monoclinic La₃CF₅ (#15) / r2SCAN meta-GGA / unit cell volume (Z = 8) 1238 Å³
orthorhombic SrGa₂Te₄ (#66) / r2SCAN+rVV10 / conventional cell volume (28 atoms) 918.4 Å³
rhombohedral MoO₂ (#160) / DFT (PBE) / unit cell volume (hexagonal axes) 123.4 Å³ / number of atoms in the cell 9 / volume per atom 13.71 Å³
AuSe (C2/m) / vdW-DF-cx / conventional cell volume 177.9 Å³ / number of atoms in the cell 8 / volume per atom 22.24 Å³
trigonal Mg₂BeCd₃Se₆ (#156) / PET-OMat-S (machine-learned potential) / conventional cell volume (12 atoms) 322.0 Å³
tetragonal HfPdCu (#107) / r2SCAN meta-GGA / unit-cell volume (Z = 2) 95.40 Å³
Mg4S3Te (Cm) / revPBE / volume of the unit cell 418.5 Å³ / number of atoms in the cell 16 / volume per atom 26.16 Å³
monoclinic C₄SiGe₅ (#8) / r2SCAN meta-GGA / conventional cell volume 270.2 Å³ / number of formula units Z 2
trigonal Na₂Ni₅Co₂O₁₄ (#147) / r2SCAN+rVV10 / unit cell volume 675.5 Å³ / number of atoms in the cell 69
W (Pm-3n) / r2SCAN meta-GGA / unit cell volume (8 atoms) 129.6 Å³
LiBC4As4 (P-43m) / B3LYP / cell volume (10 atoms) 319.2 Å³
orthorhombic Ca₂PtHgAs₂ (#59) / r2SCAN meta-GGA / unit cell volume (12 atoms) 277.0 Å³
rhombohedral Y₄Li₂InGa (#166) / PET-OMat-S (machine-learned potential) / cell volume (hexagonal axes) 593.2 Å³ / number of atoms in the cell 24
ScAlN2 (I41/amd) / SevenNet-0+D3(BJ) (machine-learned potential) / volume of the unit cell 159.0 Å³ / number of formula units Z 4
hexagonal MgScRu (#189) / optB86b-vdW / unit cell volume 158.8 Å³ / number of atoms in the cell 9
tetragonal Y₃O₄Br (#123) / DFT (PBEsol) / conventional cell volume 134.0 Å³ / number of formula units Z 1
Sr5Bi2Te2 (P21) / r2SCAN+rVV10 / volume of the unit cell (54 atoms) 1993 Å³ / volume per atom 36.90 Å³
hexagonal GdNi₅Ge (#194) / PBE+U / unit-cell volume 380.5 Å³ / number of atoms in the cell 28 / volume per atom 13.59 Å³
trigonal Ti₃ZrNb₂N₆ (#156) / PET-OMAD-S (machine-learned potential) / unit cell volume 121.3 Å³ / number of atoms in the cell 12
cubic LaGaGe (#198) / r2SCAN meta-GGA / cell volume 299.9 Å³ / number of formula units Z 4
t-Se / r2SCAN meta-GGA (remark: doubtful: it relaxed to a cell whose proportions differ from the given one's by over 8%) / volume of the unit cell 85.89 Å³ / number of atoms in the cell 3
D022 NbAl₃ (#139) / HISS / conventional cell volume 124.8 Å³ / number of formula units Z 2
monoclinic SiSeH₂ (#8) / rVV10 / cell volume V (Z = 2) 159.3 Å³
monoclinic Cu₂SiS₃ / DFT (PBEsol) / volume of the unit cell 409.2 Å³ / number of formula units Z 4
CsCl-type ScRu / DFT (PBE) / unit cell volume (2 atoms) 33.11 Å³
MoRuCo (P63/mmc) / r2SCAN meta-GGA / volume of the conventional unit cell 78.13 Å³ / number of atoms in the cell 6
Ge2SnC3 (P3m1) / MACE-MPA-0 (machine-learned potential) / volume of the unit cell (Z = 1) 83.91 Å³ / volume per atom 13.98 Å³
AgTe2O5 (C2/c) / rev-vdW-DF2 / cell volume 482.3 Å³ / number of formula units Z 4 / volume per atom 15.07 Å³
hexagonal Mg₄IrNiIn₂ (#187) / DFT-LDA / unit-cell volume 144.9 Å³ / number of atoms in the cell 8 / volume per atom 18.12 Å³
orthorhombic SnSi₃ (#63) / PET-OMat-S (machine-learned potential) / unit cell volume 379.2 Å³ / number of formula units Z 4
tetragonal LaBaO₂Br (#107) / revTPSS / cell volume (10 atoms) 240.8 Å³
cubic Hf₃In (#223) / MS-PBEl / unit cell volume (8 atoms) 170.8 Å³ / volume per atom 21.35 Å³